Simulation summary

With r2SCAN+rVV10, we obtain for SrMo₂O₄ in #123 a total magnetization per formula unit of 0.00 μ_B.
With HISS, we obtain for PtV₂SnS₈ in #10 (remark: another spin order may be lower) a total magnetization per formula unit of 2.16 μ_B.
Calculations on SrFe₂Si₂O₈ in #147 with PBE+U yield a total magnetization per formula unit of 0.00 μ_B.
With r2SCAN+U, we obtain for Sc3VO6 in R-3 (remark: the magnetic order is undecided) a total magnetization per formula unit of 0.00 μ_B.